CHf₂N₃Zr₂ (P3m1), Zr-site Sn (Sn_Zr) (next to 6 N), 1 in 8 by PET-OMAD-S (machine-learned potential) -> ΔE_sub 6.09 eV
SiO2 (I-42d), compare: structure by RPBE against the same structure relaxed again -> RPBE energy relative to the lower-energy structure reported for its trial 262 meV/atom
CsF₁₂Hg₃Na₄ (Im3̄) by r2SCAN -> quadrupole asymmetry parameter for fluorine 0.01
BaN₂Si (Cmce), vacancy on the N sublattice (V_N), site 8f at 0 0.1 0.42 by r2SCAN with HSE06 band edges -> (0/−1) level relative to the valence band maximum 3.19 eV, (0/−1) level's depth below the conduction band minimum 0.93 eV